Task: estimate the r2SCAN result for AlGaN2 [P4/mmm].
Answer: conventional cell volume (4 atoms) 35.39 Å³

Task: estimate the r2SCAN result for N6Ta5 [P6_3/mcm].
Answer: conventional cell volume (22 atoms) 242.7 Å³

Q: What does r2SCAN give for MoO6Sr2Zn [I4/m]?
A: The conventional cell volume (20 atoms) is 248.0 Å³.

Task: estimate the r2SCAN result for BeF6Zn2 [C222].
Answer: conventional cell volume (Z = 2) 333.4 Å³

Q: What does r2SCAN give for BF2ORb [Cmc2_1]?
A: The conventional cell volume (Z = 4) is 294.4 Å³.

Task: estimate the r²SCAN+rVV10 result for Sc7SbSe5 [Cmcm].
Answer: conventional cell volume 1095 Å³ and number of atoms in the cell 52

Task: estimate the r2SCAN result for AgGa [Pnma].
Answer: conventional cell volume 139.6 Å³, number of atoms in the cell 8 and volume per atom 17.45 Å³

Q: What does r2SCAN give for Si4Ge7C5 [Pm]?
A: The conventional cell volume is 252.9 Å³ and the number of formula units Z is 1.